DFT results

HSE06 + SOC run on MgZn3Te4 (I-42m, no. 121), p-type conduction finished: thermoelectric power (TEP) at 600 K with doping of 1e+18 per cubic centimetre = 569 uV/K, thermoelectric power (TEP) at 600 K with doping of 1e+19 per cubic centimetre = 372 uV/K, thermoelectric power (TEP) at 600 K with doping of 1e+20 per cubic centimetre = 186 uV/K, thermoelectric power (TEP) at 600 K with doping of 1e+21 per cubic centimetre = 63 uV/K
HSE06 + SOC run on Pb2O(OH)I (C2/m, no. 12), p-type conduction finished: thermoelectric power (TEP) at 600 K with doping of 1e+18 per cubic centimetre = 706 uV/K, thermoelectric power (TEP) at 600 K with doping of 1e+19 per cubic centimetre = 508 uV/K, thermoelectric power (TEP) at 600 K with doping of 1e+20 per cubic centimetre = 310 uV/K, thermoelectric power (TEP) at 600 K with doping of 1e+21 per cubic centimetre = 123 uV/K
HSE06 + SOC run on HfTe5 (Cmcm, no. 63), p-type conduction finished: thermoelectric power (TEP) at 600 K with doping of 1e+18 per cubic centimetre = -77 uV/K, thermoelectric power (TEP) at 600 K with doping of 1e+19 per cubic centimetre = 4 uV/K, thermoelectric power (TEP) at 600 K with doping of 1e+20 per cubic centimetre = 118 uV/K
HSE06 + SOC run on La2HfO5 (Pnma, no. 62), p-type conduction finished: thermoelectric power (TEP) at 600 K with doping of 1e+18 per cubic centimetre = 794 uV/K, thermoelectric power (TEP) at 600 K with doping of 1e+19 per cubic centimetre = 596 uV/K, thermoelectric power (TEP) at 600 K with doping of 1e+20 per cubic centimetre = 398 uV/K, thermoelectric power (TEP) at 600 K with doping of 1e+21 per cubic centimetre = 201 uV/K
r²SCAN + SOC run on Na5GaGe2 (P2_1/m, no. 11), conduction electrons (remark: The undoped crystal's own electrons and holes change the coefficient by 10 μV/K or more up to 10¹⁸ per cm³ at 600 K and up to 10¹⁹ at 900 K, and the second set's often at heavier doping and lower temperature too. Those values hang on the gap, and on giving electrons and holes the same relaxation time. r2SCAN usually makes a gap too narrow. HSE06 gives these bands a gap of 0.38 eV) finished: thermoelectric power (TEP) at 600 K with doping of 1e+18 per cubic centimetre = -330 uV/K, thermoelectric power (TEP) at 600 K with doping of 1e+19 per cubic centimetre = -234 uV/K, thermoelectric power (TEP) at 600 K with doping of 1e+20 per cubic centimetre = -158 uV/K, thermoelectric power (TEP) at 600 K with doping of 1e+21 per cubic centimetre = -76 uV/K
r²SCAN + SOC run on Pb2ZrTiO6 (I4mm), holes finished: thermoelectric power (TEP) at 600 K with doping of 1e+18 per cubic centimetre = 586 uV/K, thermoelectric power (TEP) at 600 K with doping of 1e+19 per cubic centimetre = 388 uV/K, thermoelectric power (TEP) at 600 K with doping of 1e+20 per cubic centimetre = 200 uV/K, thermoelectric power (TEP) at 600 K with doping of 1e+21 per cubic centimetre = 71 uV/K
r²SCAN + SOC run on CaMg2F6 (C2/m, no. 12), conduction electrons finished: thermoelectric power (TEP) at 600 K with doping of 1e+18 per cubic centimetre = -515 uV/K, thermoelectric power (TEP) at 600 K with doping of 1e+19 per cubic centimetre = -319 uV/K, thermoelectric power (TEP) at 600 K with doping of 1e+20 per cubic centimetre = -140 uV/K
r²SCAN + SOC run on Bi2SeS2 (R-3m, no. 166), p-type conduction (remark: The undoped crystal's own electrons and holes change the coefficient by 10 μV/K or more up to 10¹⁹ per cm³ at 600 K and up to 10²⁰ at 900 K, and the second set's often at heavier doping and lower temperature too. Those values, of which some even have their sign reversed, hang on the gap, and on giving electrons and holes the same relaxation time. r2SCAN usually makes a gap too narrow. HSE06 gives these bands a gap of 0.62 eV) finished: thermoelectric power (TEP) at 600 K with doping of 1e+19 per cubic centimetre = 483 uV/K, thermoelectric power (TEP) at 600 K with doping of 1e+20 per cubic centimetre = 320 uV/K, thermoelectric power (TEP) at 600 K with doping of 1e+21 per cubic centimetre = 144 uV/K
r²SCAN + SOC run on Bi2Te3 (P-3m1, no. 164), p-type conduction (remark: The undoped crystal's own electrons and holes change the coefficient by 10 μV/K or more up to 10¹⁹ per cm³ at 300 K, up to 10²⁰ at 600 K and up to 10²⁰ at 900 K, and the second set's often at heavier doping and lower temperature too. Those values, of which some even have their sign reversed, hang on the gap, and on giving electrons and holes the same relaxation time. r2SCAN usually makes a gap too narrow. HSE06 gives these bands a gap of 0.11 eV) finished: thermoelectric power (TEP) at 600 K with doping of 1e+18 per cubic centimetre = -38 uV/K, thermoelectric power (TEP) at 600 K with doping of 1e+19 per cubic centimetre = 20 uV/K, thermoelectric power (TEP) at 600 K with doping of 1e+20 per cubic centimetre = 174 uV/K, thermoelectric power (TEP) at 600 K with doping of 1e+21 per cubic centimetre = 98 uV/K
HSE06 + SOC run on Li2AuTl (F-43m, no. 216), conduction electrons finished: thermoelectric power (TEP) at 600 K with doping of 1e+18 per cubic centimetre = 0 uV/K, thermoelectric power (TEP) at 600 K with doping of 1e+19 per cubic centimetre = 0 uV/K, thermoelectric power (TEP) at 600 K with doping of 1e+20 per cubic centimetre = 0 uV/K, thermoelectric power (TEP) at 600 K with doping of 1e+21 per cubic centimetre = 0 uV/K
r²SCAN + SOC run on CuAuIn2Se4 (I-42m, no. 121), conduction electrons (remark: The undoped crystal's own electrons and holes change the coefficient by 10 μV/K or more up to 10¹⁸ per cm³ at 300 K, up to 10¹⁹ at 600 K and up to 10¹⁹ at 900 K, and the second set's often at heavier doping and lower temperature too. Those values hang on the gap, and on giving electrons and holes the same relaxation time. r2SCAN usually makes a gap too narrow. HSE06 gives these bands a gap of 0.22 eV) finished: thermoelectric power (TEP) at 600 K with doping of 1e+18 per cubic centimetre = -33 uV/K, thermoelectric power (TEP) at 600 K with doping of 1e+19 per cubic centimetre = -63 uV/K, thermoelectric power (TEP) at 600 K with doping of 1e+20 per cubic centimetre = -59 uV/K
HSE06 + SOC run on TlHgAsS3 (Cmce, no. 64), conduction electrons finished: thermoelectric power (TEP) at 600 K with doping of 1e+18 per cubic centimetre = -526 uV/K, thermoelectric power (TEP) at 600 K with doping of 1e+19 per cubic centimetre = -331 uV/K, thermoelectric power (TEP) at 600 K with doping of 1e+20 per cubic centimetre = -163 uV/K